| formula | symmetry | theory | result |
|---|---|---|---|
| Cu2Zn | Cmmm | r2SCAN meta-GGA | nearest-neighbour Cu–Zn distance 2.55 Å; nearest-neighbour Cu–Cu distance 2.56 Å |
| monoclinic C9H25IN3NaO | C2/m | r2SCAN+rVV10 | nearest-neighbour O–H distance 0.98 Å; nearest-neighbour C–H distance 1.09 Å; nearest-neighbour C–N distance 1.46 Å; nearest-neighbour Na–O distance 2.33 Å; nearest-neighbour H–I distance 2.50 Å |
| tetragonal La2Pd3AgZn4 | P-4m2 | r2SCAN meta-GGA | nearest-neighbour Pd–Zn distance 2.53 Å; nearest-neighbour Ag–Zn distance 2.57 Å; nearest-neighbour La–Pd distance 3.26 Å |
| hexagonal VRh3 | P6_3/mmc | r2SCAN meta-GGA | nearest-neighbour V–Rh distance 2.64 Å |
| tetragonal Rb3SiH7 | P4/mbm | r2SCAN meta-GGA | nearest-neighbour Si–H distance 1.60 Å; nearest-neighbour Rb–H distance 2.86 Å |
| cubic Sr2LaSbO6 | Pn-3 | r2SCAN meta-GGA | nearest-neighbour Sb–O distance 1.99 Å; nearest-neighbour La–O distance 2.36 Å; nearest-neighbour Sr–O distance 2.54 Å |
| CrRhPt2 | I-4m2 | r2SCAN meta-GGA | nearest-neighbour Cr–Pt distance 2.72 Å; nearest-neighbour Rh–Pt distance 2.72 Å |
| tetragonal Mg4CuAg3 | P4/mmm | r2SCAN meta-GGA | nearest-neighbour Mg–Cu distance 2.74 Å; nearest-neighbour Mg–Ag distance 2.85 Å |
| hexagonal CsCeSe2 | P6_3/mmc | r2SCAN+rVV10 | nearest-neighbour Ce–Se distance 3.00 Å; nearest-neighbour Cs–Se distance 3.61 Å |
| tetragonal YPt7Sb2P2 | I4/mmm | r2SCAN meta-GGA | nearest-neighbour Pt–P distance 2.30 Å; nearest-neighbour Pt–Sb distance 2.69 Å; nearest-neighbour Y–Pt distance 2.79 Å |
| hexagonal TiVInC | P-6m2 | r2SCAN meta-GGA | nearest-neighbour V–C distance 2.05 Å; nearest-neighbour Ti–C distance 2.10 Å; nearest-neighbour V–In distance 2.92 Å; nearest-neighbour Ti–In distance 3.01 Å |
| triclinic YPtAg | P-1 | r2SCAN meta-GGA | nearest-neighbour Pt–Pt distance 2.72 Å; nearest-neighbour Y–Pt distance 2.79 Å; nearest-neighbour Ag–Ag distance 2.84 Å |
| NiMn2O8 | P-3 | r2SCAN+U+rVV10 | nearest-neighbour Mn–O distance 1.56 Å; nearest-neighbour Ni–O distance 1.99 Å |
| orthorhombic Y5NiGa2 | Pbam | r2SCAN meta-GGA | nearest-neighbour Y–Ni distance 2.75 Å; nearest-neighbour Y–Ga distance 3.06 Å |
| NaBi3O4Br2 | Amm2 | r2SCAN meta-GGA | nearest-neighbour Bi–O distance 2.22 Å; nearest-neighbour Na–O distance 2.38 Å; nearest-neighbour Na–Br distance 3.36 Å |
| Ag2Hg7P8Br6 | C2/m | r2SCAN meta-GGA | nearest-neighbour P–P distance 2.15 Å; nearest-neighbour Hg–P distance 2.41 Å; nearest-neighbour Ag–P distance 2.60 Å; nearest-neighbour Ag–Br distance 2.93 Å |
| Lu2(SO4)3 | R-3c | r2SCAN meta-GGA | nearest-neighbour S–O distance 1.47 Å; nearest-neighbour Lu–O distance 2.18 Å |
| AuOF | R-3 | r2SCAN meta-GGA | nearest-neighbour Au–F distance 1.92 Å; nearest-neighbour Au–O distance 1.98 Å |
| monoclinic Y4Ga5Ge2 | P2/m | r2SCAN meta-GGA | nearest-neighbour Ge–Ge distance 2.43 Å; nearest-neighbour Ga–Ge distance 2.50 Å; nearest-neighbour Ga–Ga distance 2.60 Å; nearest-neighbour Y–Ge distance 2.98 Å; nearest-neighbour Y–Ga distance 3.00 Å |
| orthorhombic Fe5Rh3 | Cmmm | r2SCAN meta-GGA | nearest-neighbour Fe–Fe distance 2.54 Å; nearest-neighbour Fe–Rh distance 2.55 Å |
| Na2CuAlF7 | Imma | r2SCAN+U | nearest-neighbour Al–F distance 1.80 Å; nearest-neighbour Cu–F distance 1.90 Å; nearest-neighbour Na–F distance 2.21 Å |
| orthorhombic NaTl2MgBr5 | Cmc2_1 | r2SCAN+rVV10 | nearest-neighbour Mg–Br distance 2.68 Å; nearest-neighbour Na–Br distance 2.72 Å; nearest-neighbour Tl–Br distance 3.19 Å |
| monoclinic Tl2CoCl2F2 | C2/m | r2SCAN+U+rVV10 | nearest-neighbour Co–F distance 1.97 Å; nearest-neighbour Co–Cl distance 2.50 Å; nearest-neighbour Tl–F distance 2.58 Å |
| monoclinic Cs2RbKBr4 | P2/m | r2SCAN+rVV10 | nearest-neighbour K–Br distance 3.34 Å; nearest-neighbour Rb–Br distance 3.41 Å; nearest-neighbour Cs–Br distance 3.56 Å |
| rhombohedral Pd3In2Bi2 | R-3m | r2SCAN+rVV10 | nearest-neighbour Pd–In distance 2.74 Å; nearest-neighbour Pd–Bi distance 2.89 Å |
| Ni3RhSe8 | P-3m1 | r2SCAN+rVV10 | nearest-neighbour Ni–Se distance 2.37 Å; nearest-neighbour Rh–Se distance 2.46 Å |
| Cr3Fe4 | I4/mmm | r2SCAN meta-GGA | nearest-neighbour Fe–Fe distance 2.47 Å; nearest-neighbour Cr–Fe distance 2.51 Å; nearest-neighbour Cr–Cr distance 2.53 Å |
| trigonal Ag7Au3Sn | P3m1 | r2SCAN meta-GGA | nearest-neighbour Ag–Ag distance 2.85 Å; nearest-neighbour Ag–Au distance 2.86 Å; nearest-neighbour Au–Sn distance 2.87 Å |
| monoclinic Ba3SiO3(PO4)(OH) | C2 | r2SCAN meta-GGA | nearest-neighbour H–O distance 0.99 Å; nearest-neighbour P–O distance 1.54 Å; nearest-neighbour Si–O distance 1.61 Å; nearest-neighbour Ba–O distance 2.67 Å |
| orthorhombic BaIn3Sn | Cmcm | r2SCAN meta-GGA | nearest-neighbour In–Sn distance 2.85 Å; nearest-neighbour In–In distance 2.96 Å; nearest-neighbour Ba–In distance 3.84 Å |
| rhombohedral Rb6NbI12 | R-3 | r2SCAN+rVV10 | nearest-neighbour Nb–I distance 2.78 Å; nearest-neighbour Rb–I distance 3.55 Å |
| cubic platinum(II,IV) oxide | Pm-3n | r2SCAN meta-GGA | nearest-neighbour Pt–O distance 1.98 Å |